Computed values

Q: What does Meep, on r2SCAN with the gap of HSE06 give for CuMg2IrO6 [R3]?
A: The WGP extinction ratio at 248 nm is 8.4 dB and the optical transmission through the wire-grid polarizer (WGP) at 248 nm is 49 %.

Task: estimate the Meep, on r2SCAN with the gap of HSE06 result for In2Ta4O11 [R-3c].
Answer: WGP extinction ratio at 248 nm 24.3 dB and optical transmission through the wire-grid polarizer (WGP) at 248 nm 47 %

Q: What does Meep, on PBEsol give for Ti2GaN [P63/mmc] (gap: HSE06, wavelength: 248, period: 100, width: 30, height: 150)?
A: The WGP extinction ratio at 248 nm is 35.0 dB and the optical transmission through the wire-grid polarizer (WGP) at 248 nm is 46 %.

Q: What does Meep, on r2SCAN+rVV10 with the gap of G0W0 from r2SCAN give for Bi14O14(TeO3)4Te3 [Fmm2] (gap: G0W0, wavelength: 248, period: 100, width: 30, height: 150)?
A: The WGP extinction ratio at 248 nm is 52.7 dB and the optical transmission through the wire-grid polarizer (WGP) at 248 nm is 40 %.

Task: estimate the Meep, on r2SCAN with the gap of G0W0 from r2SCAN result for Sr3InIrO6 [R-3c] (gap: G0W0, wavelength: 248, period: 100, width: 30, height: 150).
Answer: WGP extinction ratio at 248 nm 7.1 dB and optical transmission through the wire-grid polarizer (WGP) at 248 nm 75 %